DFT results

According to AMSET without the carriers' screening of phonons (r2SCAN's bands fitted to HSE06's, with spin-orbit coupling), As1 Cd1 Sb1 (I2_12_12_1) (temperature: 900, bands: hse06, carriers: holes, doping: 19) has a Seebeck coefficient calculated with AMSET at 900 K and a hole concentration of 10¹⁹ cm⁻³ of 306 uV/K, a maximum p-type power factor at 900 K from AMSET of 19.4 μW/(cm K²), a maximum p-type power factor along the best axis at 900 K from AMSET of 24.0 μW/(cm K²), an AMSET p-type PF_best/PF_worst at 900 K and the optimal doping for the best axis of 1.7 and a peak p-type ZT at 900 K with an assumed lattice thermal conductivity of 0.80.